DFT results

- alpha-TeO2 (P41212), Br substituting for O, 1 in 16: DFT (r2SCAN) total spin magnetic moment of the cell 1 μB
- α-Sr2VO4 (I4/mmm): r2SCAN+U calculated density 5.16 g/cm^3, decomposition energy (negative if stable) -10 meV atom⁻¹